{"compound": "Ba2Ga2SiO7", "space_group": "P21", "method": "DFT-r2SCAN", "remark": "signs depend on the cell's orientation", "SHG tensor component d22 [pm/V]": -0.27, "SHG tensor component d16 [pm/V]": -0.15, "SHG tensor component d14 [pm/V]": 0.12, "SHG tensor component d23 [pm/V]": 0.03}
{"compound": "antiperovskite Sc3TlC", "system": "hole carriers", "method": "r2SCAN+SOC", "remark": "The undoped crystal's own electrons and holes change the coefficient by 10 μV/K or more up to 10²⁰ per cm³ at 300 K, up to 10²⁰ at 600 K and up to 10²¹ at 900 K, and the second set's often at heavier doping and lower temperature too. Those values, of which some even have their sign reversed, hang on the overlap, and on giving electrons and holes the same relaxation time. r2SCAN can close a real gap. HSE06 gives these bands no gap", "maximum power factor divided by relaxation time at 300 K [×10¹⁰ W/(m K² s)]": 10, "maximum power factor divided by relaxation time at 600 K [×10¹⁰ W/(m K² s)]": 28, "maximum power factor divided by relaxation time at 900 K [×10¹⁰ W/(m K² s)]": 38}